DFT results

Ag2ZnNiF6 in P-1 was studied in r²SCAN+U, where its elastic constant (C24) equals -6.3 GPa, its elastic constant (C25) equals 3.9 GPa, its elastic constant (C26) equals 7.2 GPa, its elastic constant (C34) equals -7.1 GPa, its elastic constant (C35) equals 6.6 GPa and its elastic constant (C36) equals -21.0 GPa.
Mn2FePt in I-4m2 was studied in r²SCAN, where its sizes of spin moments (with spin-orbit coupling, Fe) equals 2.91 μB, its sizes of spin moments (with spin-orbit coupling, Pt) equals 0.15 μB and its net spin moment (with spin-orbit coupling) equals 2.82 μB per formula unit.
Within r²SCAN+U, U2Pu3O10 in C2/m is found to have a mean Bader charge (U) of 2.69 e, a mean Bader charge (Pu) of 2.47 e and a mean Bader charge (O) of -1.28 e.
Within derived from a search for surface states (r²SCAN+rVV10), Ag$_{2}$MgSn$_{2}$Cl$_{8}$ in C2, monoclinic (remark: may differ on a face or cut of like energy) is found to have a share of the crystal's semilocal gap that the face keeps of 97 %.
a TaN(10$\bar{1}$0) (P$\bar{6}$2m)/Ga$_{2}$AsP(112) (P$\bar{4}$m2) [zincblende (110)] stack, lattice match 4 was studied in r²SCAN+rVV10, where its shortest distance across equals 2.02 Å.
Within r²SCAN, MgHfO3 in Cmcm is found to have a volume of 11.8 Å³/atom.
Sr$_{4}$MgAu in P2$_{1}$/m, monoclinic was studied in r²SCAN, where its formation energy equals -0.26 eV/atom.
Within r²SCAN, WMn4Al3 in P4/mmm (remark: metallic, and in good metals electrons carry most of the heat) is found to have a bulk over shear modulus of 1.41, a longitudinal sound speed of 6.11 km/s, a transverse sound speed of 3.69 km/s, a mean sound speed of 4.08 km/s, a Debye temperature of 513 K and a minimum lattice thermal conductivity of 1.3 W/(m K).
Im-3m V(100) on Pm-3m BaZrO3(100) was studied in r²SCAN+rVV10 (remark: this method failed a lab check: work of separation), where its work of separation equals 2.95 J/m².
NdB6 in Pm-3m was studied in RPBE, where its lattice constant a equals 4.162 Å. As measured, it has a = 4.126 Å (CaB6 type, single crystal, X-ray diffraction).
CdZnS2 in P-4m2 was studied in r²SCAN, where its calculated least direct gap equals 1.93 eV.
Within PBEsol, CsIrSe$_{2}$ in P6$_{3}$/mmc, hexagonal (remark: without LO-TO splitting) is found to have a highest zone-center phonon frequency of 218 cm-1.
AuPS$_{2}$ in Cm, monoclinic (under uniaxial strain of +2.4% in the [001] direction, other dimensions fixed) was studied in HSE06+D3, where its mean distance to the nearest neighbour equals 2.083 Å, its shortest distance from S to its first shell of neighbours equals 1.924 Å and its longest distance from S to its first shell of neighbours equals 2.105 Å.
Sc$_{5}$Zn$_{2}$Bi in I4/mcm, tetragonal was studied in r²SCAN, where its bulk modulus equals 73 GPa.
Mg2In8Ga in P4/mmm was studied in r²SCAN, where its states at the Fermi level per eV per atom of its element (In 5s) equals 0.13, its states at the Fermi level per eV per atom of its element (In 5p) equals 0.29, its states at the Fermi level per eV per atom of its element (Ga 4s) equals 0.13 and its states at the Fermi level per eV per atom of its element (Ga 4p) equals 0.22.
Y$_{4}$RhIr$_{2}$ in R$\bar{3}$m, rhombohedral was studied in r²SCAN, where its mean Bader charge (Y) equals 1.58 e, its mean Bader charge (Rh) equals -1.42 e and its mean Bader charge (Ir) equals -2.45 e.
Within HSE06, CoNi$_{14}$As in Amm2, orthorhombic is found to have a calculated band gap of 0.00 eV.
Ti$_{6}$BAs$_{2}$ in P$\bar{6}$2m, hexagonal was studied in r²SCAN, where its colour CIELAB (L*) equals 77, its colour CIELAB (a*) equals 5, its colour CIELAB (b*) equals 10 and its colour CIELAB (C*) equals 11.
BaNi$_{3}$Se$_{4}$ in P6/mmm, hexagonal was studied in r²SCAN, where its formation energy equals -0.71 eV/atom.
Zr$_{3}$Pd in Cmcm, orthorhombic was studied in r²SCAN, where its interband ε2 (3 eV) equals 13 and its interband ε2 (5 eV) equals 9.2.
SrMnFeC$_{2}$ in I$\bar{4}$m2, tetragonal was studied in r²SCAN, where its formation energy equals 0.00 eV/atom.
Within r²SCAN, Mo$_{2}$Al$_{13}$ in P$\bar{1}$, triclinic is found to have a unscreened plasma energy of free electrons of 3.46 eV, a least unscreened plasma energy over polarisations of 2.49 eV, a lowest plasmon of 17.16 eV, a sunlight absorbed by an opaque piece of 40 %, a daylight through a 10 nm film of 10 % and a width of hyperbolic range of 0.00 eV.
TiNb3Zn in I4mm was studied in r²SCAN, where its formation energy equals -0.06 eV/atom.
Sc5TiZn6 in Immm was studied in PBEsol+DMFT (remark: doubtful: the result may owe much to the strain of another method's geometry), where its largest lasting moment of a d shell in the paramagnet equals 0.892 μB, its largest instantaneous moment of a d shell equals 1.904 μB and its mass enhancement of the quasiparticles equals 1.263.
The (001) surface plane of ErCoSi in Pnma, orthorhombic (Er termination above Si) was studied in r²SCAN (remark: 4f moments left out), where its moment within spheres of topmost atoms (Co) equals 0.12 μB.
Within r²SCAN with HSE06 band edges, a C dopant on an O site in Ta$_{2}$O$_{5}$ (tantala) in Cm, monoclinic (Wyckoff site 4b, x = 0.43, y = 0.27, z = 0.38) is found to have a unpaired electrons (charge +4) of 0.00, a unpaired electrons (charge 0) of 0.00, a unpaired electrons (charge -1) of 1 and a unpaired electrons (charge -2) of 0.00.
CaPdO3 in P6322 was studied in SevenNet-0 (machine-learned potential), where its formation energy equals -1.45 eV/atom.
Na3Ce2(CO3)4F in P63/mmc was studied in r²SCAN+U, where its field gradient Vzz (F) equals 3.56 ×10²¹ V/m² and its field gradient's asymmetry (F) equals 0.00.
Within r²SCAN, NiScON in P4/mmm, tetragonal is found to have a distance to the next valence band of its spin of 0.00 eV.
Within r²SCAN, Na$_{2}$ZrGeO$_{5}$ in P2$_{1}$/c, monoclinic is found to have a mean electron effective mass of 0.52 m_e.
Cu$_{3}$TaTeS$_{3}$ in R3m, rhombohedral (temperature: 300 K) was studied in r²SCAN, where its frequency below which heat is carried (50%) equals 41 cm-1 and its frequency below which heat is carried (90%) equals 61 cm-1.
VAg$_{3}$ in I4/mmm, tetragonal was studied in PBEsol (remark: not the ground state), where its lattice constant a equals 4.027 Å, its lattice constant c equals 8.025 Å, its density equals 9.557 g/cm³ and its mean distance to the nearest neighbour equals 2.842 Å.